With r2SCANh, we obtain for ZnIn2SnP4 in No. 121 a total spin moment per formula unit of 0.00 μB.